Crystal	Symmetry	Theory	Remark	Mixing energy relative to Al₃PAs₂ and Al₃SbAs₂ in the Imm2 structure [meV/atom]
Al12SbP3As8	Cm	LDA	doubtful: it includes the strain energy of another functional's geometry	5.784